Calculated properties

According to r²SCAN (on a learned potential's structures, which DFT didn't relax again where its forces were small, with any size correction from that potential's own relaxations), pyrochlore calcium pyroniobate (ion: Cu, by: interstitial, directions: 1) has a copper interstitial migration energy along the most favorable pathway of 1.64 eV.